Q: What does PET-MAD-S 1.6 (machine-learned potential) give for Nb4Cu3 (P6/mmm, #191)?
A: The cell volume V is 107.1 Å³, the number of formula units Z is 1 and the volume per atom is 15.30 Å³.

Task: estimate the PET-MAD-S 1.6 (machine-learned potential) result for Mg6SnAl (P4/mmm, #123).
Answer: cell volume V 170.9 Å³, number of formula units Z 1 and volume per atom 21.36 Å³

Q: What does vdW-DF3-opt1 give for GeSe2 (Pa-3, #205)?
A: The cell volume V is 295.7 Å³ and the number of atoms in the cell is 12.

Q: What does PBE+D3(BJ) give for NiTe2 (P63/mmc, #194)?
A: The cell volume V (6 atoms) is 135.0 Å³ and the volume per atom is 22.50 Å³.